Formula & Symmetry & Method & Remark & Total magnetic moment per formula unit [μB] \\
\hline
C$_2$Cu$_4$MnS$_2$ & P1 & r²SCAN+rVV10 & - & 0.1 \\
Ti4GaB6 & Cmmm & DFT (PBEsol) & - & 0.00 \\
Ag$_4$Fe$_6$Na & Fddd & DFT (PBE) & another spin order may be lower & 16.25 \\
Cs$_2$Cu$_3$O$_4$ & C2/m & r²SCAN+U+rVV10 & the magnetic order is undecided & 0.98 \\
Li7Ca4Bi5 & I-4 & DFT (r2SCAN) & - & 0.00 \\
Co$_2$Pt$_3$Rh & P4/mmm & optB86b-vdW & another spin order may be lower & 4.71 \\
Fe$_3$Li$_3$NiO$_8$ & R-3m & r²SCAN+U & - & 0.00 \\
Mg$_3$O$_4$Zn & Cmmm & hybrid DFT (HSE06) & - & 0.00 \\
Li$_2$P$_2$S$_6$ & P2$_1$/c & r²SCAN+rVV10 & - & 0.00 \\
AuCuSe$_2$Te$_2$ & P2/c & r²SCAN+rVV10 & - & 0.00 \\
CSn$_2$Zr$_6$ & P2$_1$/c & DFT (r2SCAN) & - & 0.00 \\
CaNi$_2$O$_4$Y & P4/mmm & DFT (r2SCAN) & the magnetic order is undecided & 0.00 \\
FeMgNiSe$_4$Sn & Pc & r²SCAN+rVV10 & the magnetic order is undecided & 0.00 \\
CaMg$_{15}$O$_{32}$Si$_7$Sn & Cm & r²SCAN0 & - & 0.00 \\
AgBr$_2$FeI$_2$ & C2 & hybrid DFT (HSE06) & - & 0.00 \\
PmAl3 & P63/mmc & DFT (r2SCAN) & 4f moments left out & 0.00 \\
F$_6$NiPd & R-3 & HISS & - & 2.0 \\
Co$_{16}$Ge$_7$Nb$_6$ & Fm-3m & DFT (r2SCAN) & - & 0.00 \\
WIrTiAl & F-43m & HISS & another spin order may be lower & 2.02 \\
Mn$_2$Sb$_2$Te$_5$ & P-3m1 & rev-vdW-DF2 & other calculations of this phase find no net moment & 9.70 \\
Ca$_{16}$O$_{32}$PtSi$_7$ & P1 & DFT (r2SCAN) & - & 0.00 \\
O$_2$Zr$_5$ & C2/c & DFT (PBEsol) & - & 0.00 \\
FI$_6$Li$_4$Mn & F-43m & r²SCAN+U+rVV10 & - & 4.00 \\
CuFeGe$_2$Ni & P3m1 & DFT (r2SCAN) & the magnetic order is undecided & 0.00 \\
BaMn2Bi2O & P4/mmm & AM05 & - & 0.00 \\
BaHfLa$_3$O$_{12}$ScY$_2$ & P-1 & DFT (r2SCAN) & - & 0.00 \\
BaFeLaO$_6$Ta & Cm & DFT (PBEsol) & another spin order may be lower & 4.0 \\
CoPd & P-3m1 & DFT (PBEsol) & not the ground state & 0.00 \\
TaW3C3 & Pm-3m & DFT (r2SCAN) & - & 0.00 \\
Cu$_2$Ni$_7$ & C2/m & DFT (r2SCAN) & another spin order may be lower & 4.53 \\
Co$_2$TiZr & P4$_2$/mmc & DFT (r2SCAN) & another spin order may be lower & 1.92 \\
Hf3Ni4Si4 & Immm & DFT (r2SCAN) & - & 0.00 \\